Calculated properties

Al2NP (P3m1) was studied in DFT-LDA, where its unit cell volume (12 atoms) equals 161.7 Å³.